DFT results

Formula; Symmetry; System; Functional; Remark; Result; expt.
EuAu5In; I-4m2, no. 119; -; r2SCAN meta-GGA; -; "magnetisation 0.57 T; spin polarisation at Fermi level 31 %"; -
alpha-PbO2-type ZnF2; -; electrons in the conduction band; r²SCAN with spin–orbit coupling; -; "Seebeck coefficient at 300 K (doping 1e+18 per cm³) -390 μV/K; Seebeck coefficient at 300 K (doping 1e+19 per cm³) -200 μV/K; Seebeck coefficient at 300 K (doping 1e+20 per cm³) -61 μV/K"; -
Ag2SnTe3; Imm2, no. 44; -; HSE06 hybrid DFT; -; calculated band gap with spin-orbit coupling 0.00 eV; Ag2SnTe3 (phase not stated): band gap 0.08 eV (thermal gap, transport)
alpha-GaN; -; +2.4% uniaxial strain along [1-100]; PBEsol+D3; -; calculated smallest direct gap 1.816 eV; unstrained GaN (hexagonal, P63mc): band gap 3.4 eV
FrCrMo2O8; P-3m1; -; r²SCAN+U; -; "electron density of states mass 3.0 m_e; effective density of conduction states at 300 K 1.3e+20 per cm³; distance to the next conduction band of its spin 0.01 eV; hole mass 4.8 m_e; hole density of states mass 8.2 m_e; effective density of valence states at 300 K 5.9e+20 per cm³"; -
Na2PtC6N6; P-31m, no. 162; +1.5% biaxial strain in the (0001) plane, other dimensions held; SCAN; -; calculated smallest direct gap 6.178 eV; -
non-crystalline SiN1.333; -; substitutional fluorine impurity at the nitrogen site, mean over sites; HSE06 hybrid DFT; "this method failed its lab check in oxides; a learned potential made the glass"; "transition level above valence band (+2/0) 1.10 eV; transition level below conduction band (+2/0) 3.11 eV"; -
Nb4TaCN4; P-6m2, no. 187; -; PBEsol+DMFT; -; "largest lasting moment of a d shell in the paramagnet 0.077 μB; largest instantaneous moment of a d shell 1.623 μB; mass enhancement of the quasiparticles 1.075"; -
Na8SnSi6O18; R-3m, no. 166; -; r2SCAN meta-GGA; -; "elastic constant (C11) 211 GPa; elastic constant (C12) 84.1 GPa; elastic constant (C13) 65.8 GPa; elastic constant (C33) 179 GPa; elastic constant (C44) 51.8 GPa; elastic constant (C14) 4.4 GPa"; -
Mg5RhCu4; P4/mmm; -; r2SCAN meta-GGA; -; "unscreened plasma energy of free electrons 6.51 eV; least unscreened plasma energy over polarisations 5.53 eV; lowest plasmon 14.13 eV; plasmonic quality −ε1/ε2 at 633 nm 1.3; sunlight absorbed by an opaque piece 21 %; daylight through a 10 nm film 27 %"; -
ordered AgGa0.5Al0.5S2; I-4, no. 82; p-type conduction; HSE06 with spin–orbit coupling; -; "Seebeck coefficient at 300 K (doping 1e+18 per cm³) 653 μV/K; Seebeck coefficient at 300 K (doping 1e+19 per cm³) 457 μV/K; Seebeck coefficient at 300 K (doping 1e+20 per cm³) 280 μV/K; Seebeck coefficient at 300 K (doping 1e+21 per cm³) 136 μV/K"; -
FeNi2Pt9; P4/mmm; -; r2SCAN meta-GGA; -; "mean Bader basin volume (Fe) 9.3 Å³; mean Bader basin volume (Ni) 10.0 Å³; mean Bader basin volume (Pt) 16.0 Å³"; -
T′-phase La2CuO4; -; -; r2SCAN meta-GGA; -; formation energy -2.9 eV/atom; -
Ba2MgZn4Ge3; P-4m2; -; r2SCAN meta-GGA; -; "absorption of a small sphere in water (400 to 700 nm) 12 μm²/μm³; absorption of a small sphere in water (700 to 1350 nm) 5.3 μm²/μm³"; -
Mg2Ir3Si; R-3m, no. 166; -; r2SCAN meta-GGA; -; "unscreened plasma energy of free electrons 3.67 eV; least unscreened plasma energy over polarisations 2.93 eV; lowest plasmon 21.33 eV; plasmonic quality −ε1/ε2 at 633 nm 0.02; sunlight absorbed by an opaque piece 40 %; daylight through a 10 nm film 20 %"; -
KMnF3(110) grown on GaAs(110), coincidence cell 2; -; -; r²SCAN+rVV10; -; "work of separation 0.825 J/m²; shortest distance across 2.02 Å; interface dipole -0.540 eV"; -
Zr3Pt; Cmcm, no. 63; -; r2SCAN meta-GGA; -; calculated band gap 0.0 eV; -
monoclinic NaNiO2; -; temperature: 300; r²SCAN+U; -; "share of the heat-carrying phonons' scattering that is by four-phonon collisions at 300 K by the Boltzmann equation in r2SCAN+U 8.2 %; free path beyond which half of the heat is carried at 300 K by the Boltzmann equation in r2SCAN+U 18.5 nm"; -
Rb2SrSn2Se4; C2/m, no. 12; substitutional phosphorus impurity at the selenium site (7-fold site), 1 in 12; N12; doubtful: it includes the strain energy of another functional's geometry; substitution energy 2.1 eV; -
Ba2SnS3; P-3m1, no. 164; -; DFT (PBEsol); -; bulk modulus 51 GPa; -
AuAlTe2; I-42d, no. 122; -; r2SCAN meta-GGA; -; formation energy -0.3 eV/atom; -
Sr2CoOsO6; P-1, no. 2; -; r²SCAN+U; -; "log moment slope with log volume 0.08; hydrostatic bulk modulus 147 GPa"; -
Ti4NbC4; C2/m, no. 12; -; r2SCAN meta-GGA; -; bulk modulus 217 GPa; -
CuAuTe4; P2/c, no. 13; -; HSE06 hybrid DFT; -; calculated band gap 0.0 eV; -